First-principles data

crystal & space group & expt. & theory & result \\
\hline
InNb$_3$ & P4/mmm, no. 123 & - & r2SCAN meta-GGA & density 8.67 g/cm³; cohesive energy 5.51 eV/atom; states at Fermi level 0.542 per eV per atom \\
CeMgF6 & P21/c, #14 & - & r2SCAN+U & density 3.53 g/cm³; energy above competing phases 39 meV/atom \\
Cl$_4$LiY & I4$_1$/a, no. 88 & - & r2SCAN+D4 & density 2.95 g/cm³; energy above competing phases 0 meV/atom \\
Cr$_3$O$_6$V & R3, no. 146 & - & r2SCAN+U & density 5.12 g/cm³; energy above competing phases 6 meV/atom \\
Pt2Si & P-62m & density 16.271 g/cm³ (β, Fe2P type, X-ray density) & r2SCAN meta-GGA & density 15.90 g/cm³; energy above competing phases 122 meV/atom; cohesive energy 5.99 eV/atom; states at Fermi level 0.18 per eV per atom \\
Bi$_2$CaCs$_2$Mg & P-4m2, no. 115 & - & r2SCAN+rVV10 & density 5.07 g/cm³; cohesive energy 2.56 eV/atom \\
CaWO4 & P2/c & CaWO4 (scheelite, I41/a): density 6 g/cm³ (specific gravity of mineral) & r2SCAN meta-GGA & density 6.27 g/cm³; energy above competing phases 32 meV/atom; cohesive energy 6.41 eV/atom \\
CuGa$_3$Tl & P4/nmm, no. 129 & - & r2SCAN meta-GGA & density 7.95 g/cm³; energy above competing phases 73 meV/atom; cohesive energy 2.89 eV/atom; states at Fermi level 0.38 per eV per atom \\